Q: What does HSE06+SOC give for holes in the valence band of IrSbSe (Pca21, No. 29)?
A: The Seebeck coefficient at 900 K (doping 1e+18 per cm³) is 742 μV/K, the Seebeck coefficient at 900 K (doping 1e+19 per cm³) is 544 μV/K, the Seebeck coefficient at 900 K (doping 1e+20 per cm³) is 347 μV/K and the Seebeck coefficient at 900 K (doping 1e+21 per cm³) is 157 μV/K.

Q: What does DFT (r2SCAN) give for PtGeTe (P213, No. 198)?
A: The vibrational free energy (50 K) is 28 meV/atom, the vibrational free energy (100 K) is 24 meV/atom, the vibrational free energy (200 K) is 5 meV/atom, the vibrational free energy (298 K) is -26 meV/atom, the vibrational free energy (600 K) is -164 meV/atom and the vibrational free energy (1000 K) is -406 meV/atom.

Task: estimate the DFT (r2SCAN) result for Zr6CuZn5 (Immm).
Answer: reflectance (450 nm) 50 %, reflectance (550 nm) 56 %, reflectance (633 nm) 55 % and reflectance (650 nm) 54 %

Q: What does r2SCAN+rVV10 with HSE06 band edges give for monoclinic YNbO4(010)/hexagonal BN(0001)?
A: The valence offset (film less substrate) is -1.88 eV and the conduction offset (film less substrate) is -2.22 eV.

Q: What does DFT (r2SCAN) give for the (110) face of Tl2Ge2O7 (C2/m, No. 12)?
A: The surface energy is 0.71 J/m2.

Q: What does hybrid DFT (HSE06) give for LaCuSe2 (P21/c)?
A: The calculated band gap is 0.69 eV.

Task: estimate the DFT (r2SCAN) result for Hf4CoRu3 (Pmmm, No. 47).
Answer: electrons per atom (filled shells, Hf 5d) 2.9, band centre from the Fermi level (filled shells, Hf 5d) -2.83 eV, electrons per atom (filled shells, Co 3d) 7.8, band centre from the Fermi level (filled shells, Co 3d) -2.35 eV, electrons per atom (filled shells, Ru 4d) 7.4 and band centre from the Fermi level (filled shells, Ru 4d) -2.79 eV

Q: What does DFT (r2SCAN) give for Ba3Ag2In3 (C2/m)?
A: The states at the Fermi level is 0.65 per eV per atom.

Q: What does WC give for P substituting for C (PC) (site 2 of 2) in Si7C (Cm, No. 8) (1 in 4)?
A: The density of states within about 0.4 eV of the Fermi level is 0.116 states/eV per atom.

Q: What does DFT (r2SCAN) give for amorphous W76Mo24 (remark: a learned potential made the glass; some cells are partly ordered)?
A: The harmonic heat capacity (100 K) is 0.107 J/(g K), the harmonic heat capacity (150 K) is 0.129 J/(g K), the harmonic heat capacity (200 K) is 0.139 J/(g K), the harmonic heat capacity (250 K) is 0.144 J/(g K), the harmonic heat capacity (300 K) is 0.147 J/(g K) and the harmonic heat capacity (400 K) is 0.149 J/(g K).

Task: estimate the r2SCAN with HSE06 band edges result for a vacant Na site (VNa) in Na3Sn2ClF6 (R-3c, No. 167) (site 12c at 0 0 0.18).
Answer: unpaired electrons (charge +1) 0.00, unpaired electrons (charge 0) 1 and unpaired electrons (charge -1) 0.00

Task: estimate the r2SCAN+rVV10 result for γ-NH4Br (P4/nmm).
Answer: distance to the next valence band 0.00 eV

Task: estimate the DFT (PBEsol) result for ScTiMn4 (F-43m, No. 216) (-3% biaxial strain in the (111) plane).
Answer: density of states within about 0.2 eV of the Fermi level 1.186 states/eV per atom, spin polarisation near the Fermi level 23.70 %, largest spin moment on one atom 0.943 μB, energy relative to the unstrained cell 19.46 meV/atom and mean in-plane stress, positive in tension -8.985 GPa

Task: estimate the DFT (r2SCAN) result for NaPdHg (Imma).
Answer: states at the Fermi level per eV per atom of its element (Pd 4d) 0.17 and states at the Fermi level per eV per atom of its element (Hg 5d) 0.016

Q: What does DFT (r2SCAN) give for magnesium metaborate (MgB2O4) (I41/acd, No. 142)?
A: The volume is 15.1 Å³/atom.

Q: What does r2SCAN+rVV10 give for melt-quenched amorphous SiO2–TeO2 (74 mol% SiO2, 26 mol% TeO2) (remark: a learned potential made the glass)?
A: The Cahill-Pohl minimum thermal conductivity at 300 K is 0.86 W/(m K), the Cahill-Pohl minimum thermal conductivity at high temperature is 0.94 W/(m K), the longitudinal speed of sound is 4.60 km/s and the transverse speed of sound is 2.73 km/s.

Q: What does DFT (r2SCAN) give for Pu2P3N7 (P21212)?
A: The other spins edge below the valence band top is 2.17 eV and the other spins edge above the conduction band bottom is 1.20 eV.

Task: estimate the HSE06+SOC result for Cs2PdI2Br4 (I4/mmm, No. 139).
Answer: undoped carriers of each sign (600 K) 3.7e+15 per cm³ and undoped carriers of each sign (900 K) 2.2e+17 per cm³

Task: estimate the r2SCAN+D3(BJ) result for HfTi2Te6 (P-31m, No. 162).
Answer: formation energy -0.87 eV/atom

Q: What does r2SCAN+rVV10 give for the (116) face of BaCdInBi2 (I-4m2, No. 119)?
A: The surface energy is 0.32 J/m2.

Task: estimate the hybrid DFT (HSE06) result for Ag substituting for Mo (AgMo) in TiTa2Mo6 (P-31m, No. 162) (1 in 18).
Answer: substitution energy 2.53 eV

Task: estimate the DFT (r2SCAN) result for Mg5ZnIn6 (Immm, No. 71).
Answer: volume 22.2 Å³/atom

Q: What does hybrid DFT (HSE06) give for Al2GeS (I-42d) (-1.5% biaxial strain in the (110) plane)?
A: The lowest optical phonon at the zone centre (negative if imaginary) is 97.42 cm⁻¹.

Task: estimate the hybrid DFT (HSE06) result for P substituting for N (PN) in melt-quenched amorphous N57.14Si42.86 (remark: this method failed its lab check in oxides; a learned potential made the glass; the carrier often lies away from the defect).
Answer: standard deviation over sites of the transition level above valence band (0/-1) 0.26 eV